* Nb3IrPt2 (P4/mmm): HSE06 hybrid DFT bulk modulus B 264 GPa